At the r²SCAN+rVV10 level, NaPuSn₂Te₄ in P2/m shows a distance to the convex hull of 54 meV per atom, an energy of cohesion of 3.49 eV/atom and a mass density of 6.54 g/cm³. At the r²SCAN+rVV10 level, CsEr2Ag3Te5 in Cmcm (remark: 4f levels left out) shows a distance to the convex hull of 0.0 meV per atom, a mass density of 7.06 g/cm³ and a ΔHf (incl. SOC) of -1.013 eV/atom. At the r²SCAN+rVV10 level, C₉H₉N₃O₅ in P1̄ shows a distance to the convex hull of 439 meV per atom, an energy of cohesion of 4.78 eV/atom and a mass density of 1.64 g/cm³. According to DFT-r2SCAN, Cs₂PtH₄ in P4₂/mnm has a distance to the convex hull of 0.0 meV per atom, an energy of cohesion of 2.83 eV/atom, a mass density of 4.58 g/cm³ and a ΔHf (incl. SOC) of -0.481 eV/atom. At the r²SCAN+rVV10 level, ZrP₂S₆ in R3 shows a distance to the convex hull of 11 meV per atom, an energy of cohesion of 4.29 eV/atom and a mass density of 2.70 g/cm³. At the DFT-r2SCAN level, MgCd₂S₃ in Cmc2₁ shows a distance to the convex hull of 8 meV per atom, an energy of cohesion of 3.21 eV/atom and a mass density of 3.91 g/cm³. At the DFT-r2SCAN level, KMgIrH₆ in P312 shows a distance to the convex hull of 0.0 meV per atom, an energy of cohesion of 3.07 eV/atom, a mass density of 3.82 g/cm³ and a ΔHf (incl. SOC) of -0.436 eV/atom. According to r²SCAN+rVV10, YSiTe₃ in P3̄1m has a distance to the convex hull of 7 meV per atom, an energy of cohesion of 4.24 eV/atom, a mass density of 5.00 g/cm³ and a ΔHf (incl. SOC) of -0.896 eV/atom. According to DFT-r2SCAN, K₂CrTe₃O₁₂ in C2/m has a distance to the convex hull of 0.0 meV per atom, an energy of cohesion of 4.03 eV/atom, a mass density of 4.66 g/cm³ and a ΔHf (incl. SOC) of -1.453 eV/atom. According to r²SCAN+U, InMoF₆ in R3̄ has a distance to the convex hull of 2 meV per atom and a mass density of 4.68 g/cm³. At the DFT-r2SCAN level, AgZn₂GaO₄ in I4̄2m shows a distance to the convex hull of 79 meV per atom, an energy of cohesion of 3.95 eV/atom and a mass density of 6.15 g/cm³. According to r²SCAN+U, Tl₂PbNpCl₈ in P2/m has a distance to the convex hull of 62 meV per atom and a mass density of 4.50 g/cm³. At the DFT-r2SCAN level, BeZnGe₂As₄ in I4̄2m shows a distance to the convex hull of 15 meV per atom, an energy of cohesion of 3.29 eV/atom and a mass density of 5.12 g/cm³. At the DFT-r2SCAN level, Ge₃Sb₄O₁₂ in I4̄3d shows a distance to the convex hull of 8 meV per atom, an energy of cohesion of 4.54 eV/atom, a mass density of 5.07 g/cm³ and a ΔHf (incl. SOC) of -1.584 eV/atom. According to r²SCAN+rVV10, C20H20CoN2O8 in P-1 has a distance to the convex hull of 193 meV per atom, an energy of cohesion of 5.03 eV/atom and a mass density of 1.78 g/cm³. At the DFT-r2SCAN level, LaAl2AmO6 in Imm2 shows a distance to the convex hull of 12 meV per atom, an energy of cohesion of 6.50 eV/atom, a mass density of 8.22 g/cm³ and a ΔHf (incl. SOC) of -3.463 eV/atom. At the r²SCAN+U+rVV10 level, Rb₂PbMnCl₆ in Fm3̄m shows a distance to the convex hull of 47 meV per atom, a mass density of 3.58 g/cm³ and a ΔHf (incl. SOC) of -1.768 eV/atom. At the r²SCAN+U level, Ba₃UZr₂O₉ in P3̄m1 shows a distance to the convex hull of 20 meV per atom and a mass density of 6.84 g/cm³. At the r²SCAN+rVV10 level, Cs2SeBr4 in I4/mmm shows a distance to the convex hull of 59 meV per atom, an energy of cohesion of 2.70 eV/atom and a mass density of 3.83 g/cm³. At the r²SCAN+rVV10 level, HgCdS₂ in Pnma shows a distance to the convex hull of 92 meV per atom, an energy of cohesion of 2.48 eV/atom, a mass density of 6.51 g/cm³ and a ΔHf (incl. SOC) of -0.425 eV/atom. At the DFT-r2SCAN level, MgGeWO₆ in P3̄1c shows a distance to the convex hull of 127 meV per atom, an energy of cohesion of 5.65 eV/atom, a mass density of 6.47 g/cm³ and a ΔHf (incl. SOC) of -2.243 eV/atom. At the DFT-r2SCAN level, AgRuF₆ in F4̄3m shows a distance to the convex hull of 69 meV per atom, an energy of cohesion of 3.58 eV/atom and a mass density of 4.44 g/cm³. At the r²SCAN+U level, Cs₃CrO₄ in C2 shows a distance to the convex hull of 33 meV per atom and a mass density of 4.51 g/cm³. At the r²SCAN+rVV10 level, GaSeF in Pnnm shows a distance to the convex hull of 99 meV per atom, an energy of cohesion of 3.80 eV/atom and a mass density of 4.85 g/cm³. At the r²SCAN+rVV10 level, C₄H₁₁GaN₂S₂ in P2₁/c shows a distance to the convex hull of 96 meV per atom, an energy of cohesion of 4.04 eV/atom and a mass density of 1.89 g/cm³. According to r²SCAN+rVV10, ScHBrCl in P6̄m2 has a distance to the convex hull of 5 meV per atom, an energy of cohesion of 4.05 eV/atom and a mass density of 3.72 g/cm³. At the r²SCAN+rVV10 level, C₉H₁₃ClNO₂P in P1̄ shows a distance to the convex hull of 168 meV per atom, an energy of cohesion of 4.59 eV/atom and a mass density of 1.45 g/cm³. Experimentally, Te6O11Cl2 (Cmcm) has a density of 5.52 g/cm³ (X-ray density). At the r²SCAN+rVV10 level, Te₆O₁₁Cl₂ in Cmcm shows a distance to the convex hull of 0.0 meV per atom, an energy of cohesion of 3.68 eV/atom, a mass density of 5.52 g/cm³ and a ΔHf (incl. SOC) of -1.087 eV/atom. At the r²SCAN+rVV10 level, C20H16N2O in P-1 shows a distance to the convex hull of 170 meV per atom, an energy of cohesion of 5.29 eV/atom and a mass density of 1.40 g/cm³. At the r²SCAN+U level, CuIrTaO6 in Pc shows a distance to the convex hull of 71 meV per atom, a mass density of 8.96 g/cm³ and a ΔHf (incl. SOC) of -1.728 eV/atom. According to DFT-r2SCAN, Na3Tl3OsO8 in C2/m has a distance to the convex hull of 33 meV per atom, an energy of cohesion of 3.90 eV/atom, a mass density of 7.65 g/cm³ and a ΔHf (incl. SOC) of -1.191 eV/atom. According to r²SCAN+rVV10, YBr in R-3m has a distance to the convex hull of 4 meV per atom, an energy of cohesion of 4.38 eV/atom and a mass density of 4.63 g/cm³.